Computed values

r2SCAN meta-GGA gives CeRhGe (Pnma) a Ge 4s orbital occupancy per atom of 1.3, an E_F-referenced center of mass of the occupied Ge 4s partial DOS of -8.85 eV, a Ge 4p orbital occupancy per atom of 2.7 and an E_F-referenced center of mass of the occupied Ge 4p partial DOS of -2.84 eV. r²SCAN+rVV10 predicts that C₇H₈Cl₃N₄ORe (P1̄) has a Re 5d orbital occupancy per atom of 4.7, a DOS-weighted average of E − E_VBM over occupied Re 5d states of -4.03 eV, a C 2p orbital occupancy per atom of 2.8, a DOS-weighted average of E − E_VBM over occupied C 2p states of -6.07 eV, an O 2p orbital occupancy per atom of 4.4 and a DOS-weighted average of E − E_VBM over occupied O 2p states of -5.23 eV. r²SCAN+U+rVV10 predicts that Fe₇Sb₁₀O₁₈Br₈ (P1̄) has an O 2p orbital occupancy per atom of 5.1, a DOS-weighted average of E − E_VBM over occupied O 2p states of -4.12 eV, a Br 4p orbital occupancy per atom of 5.6 and a DOS-weighted average of E − E_VBM over occupied Br 4p states of -2.43 eV. r2SCAN meta-GGA predicts that LiSr₃OsO₆ (R3̄c) has an Os 5d orbital occupancy per atom of 5.3, a DOS-weighted average of E − E_VBM over occupied Os 5d states of -4.25 eV, an O 2p orbital occupancy per atom of 5.2 and a DOS-weighted average of E − E_VBM over occupied O 2p states of -3.07 eV.